DFT results

Calculations on La2Pt3AgGa4 (P-4m2, no. 115) with DFT (r2SCAN) yield an energy above the convex hull of 18 meV per atom, a cohesive energy per atom of 4.85 eV per atom, a D(E_F) of 0.59 per eV per atom, a band value of the electronic specific heat coefficient of 13.9 mJ/(mol K²), a calculated density of 10.44 g/cc and an energy of formation including the spin-orbit interaction of -0.924 eV per atom. Calculations on MgNiSn4 (I4/mcm, no. 140) with DFT (r2SCAN) yield an energy above the convex hull of 142 meV per atom, a cohesive energy per atom of 3.23 eV per atom, a D(E_F) of 0.36 per eV per atom, a band value of the electronic specific heat coefficient of 5.04 mJ/(mol K²), a calculated density of 6.88 g/cc and an energy of formation including the spin-orbit interaction of 0.009 eV per atom. Calculations on Th5PSe4 (I4/mmm, no. 139) with r²SCAN+rVV10 yield an energy above the convex hull of 18 meV per atom, a cohesive energy per atom of 6.36 eV per atom, a D(E_F) of 0.64 per eV per atom, a band value of the electronic specific heat coefficient of 15.0 mJ/(mol K²), a calculated density of 9.71 g/cc and an energy of formation including the spin-orbit interaction of -1.741 eV per atom. Calculations on Ir7Pt (Fm-3m, no. 225) with DFT (r2SCAN) yield an energy above the convex hull of 53 meV per atom, a cohesive energy per atom of 6.89 eV per atom, a D(E_F) of 1.00 per eV per atom, a band value of the electronic specific heat coefficient of 18.88 mJ/(mol K²), a calculated density of 22.32 g/cc and an energy of formation including the spin-orbit interaction of 0.052 eV per atom. With DFT (r2SCAN), we obtain for Ag4In5Ga2 (P-1) an energy above the convex hull of 74 meV per atom, a cohesive energy per atom of 2.63 eV per atom, a D(E_F) of 0.34 per eV per atom, a band value of the electronic specific heat coefficient of 8.9 mJ/(mol K²) and a calculated density of 8.20 g/cc. With DFT (r2SCAN), we obtain for Sc3Hf3NbN8 (R-3m) an energy above the convex hull of 75 meV per atom, a cohesive energy per atom of 6.95 eV per atom, a D(E_F) of 0.16 per eV per atom, a band value of the electronic specific heat coefficient of 5.5 mJ/(mol K²), a calculated density of 8.08 g/cc and an energy of formation including the spin-orbit interaction of -1.884 eV per atom. With DFT (r2SCAN), we obtain for Pd3Au3Zn2 (P-62m, no. 189) an energy above the convex hull of 32 meV per atom, a cohesive energy per atom of 3.51 eV per atom, a D(E_F) of 0.27 per eV per atom, a band value of the electronic specific heat coefficient of 5.12 mJ/(mol K²), a calculated density of 13.83 g/cc and an energy of formation including the spin-orbit interaction of -0.324 eV per atom. With DFT (r2SCAN), we obtain for Ti8NiRh3 (P4/mmm, no. 123) an energy above the convex hull of 4 meV per atom, a cohesive energy per atom of 5.44 eV per atom, a D(E_F) of 0.47 per eV per atom, a band value of the electronic specific heat coefficient of 13.4 mJ/(mol K²) and a calculated density of 6.91 g/cc.